## rhombohedral GeAs2Te4 (R-3m), +2.4% (0001) biaxial strain
r2SCAN+rVV10+SOC results
V/N: 28 Å3/atom